DFT results

Compound  Space group  Method  Result
monoclinic Pb7Se2Te5  C2/m  MACE-MPA-0 (machine-learned potential)  volume of the unit cell 949.2 Å³; number of atoms in the cell 28
Ta6WBi  Pm-3  r²SCAN  unit-cell volume (Z = 1) 147.7 Å³
orthorhombic BeMgTe2  Pmn2_1  r2SCAN+rVV10  unit-cell volume (80 atoms) 1941 Å³
trigonal ZnCd5Se6  P3m1  Stillinger-Weber (force field)  unit cell volume 321.1 Å³; number of atoms in the cell 12
K2V4O9  C2/m  PBE+U  unit cell volume 813.6 Å³; number of atoms in the cell 60
La3BSb  Pm-3m  r²SCAN  volume of the unit cell 148.9 Å³; number of atoms in the cell 5
orthorhombic Be4Na4AsP3  Imm2  PET-MAD-S 1.6 (machine-learned potential)  cell volume V 419.1 Å³; number of atoms in the cell 24
monoclinic NbZr5N6  C2/m  r²SCAN  unit cell volume (Z = 2) 283.9 Å³
monoclinic FeCaOSe  P2_1  HSE  unit cell volume (8 atoms) 153.5 Å³
triclinic C13H15Fe2O6PS2  P-1  r2SCAN+rVV10  conventional cell volume 836.2 Å³; number of formula units Z 2; volume per atom 10.72 Å³
orthorhombic Pt2FeZr5  Pbam  GGA-PBEsol  unit cell volume (Z = 2) 306.3 Å³; volume per atom 19.14 Å³
GeSe2  P-3m1  r2SCAN+rVV10  cell volume (3 atoms) 69.20 Å³; volume per atom 23.07 Å³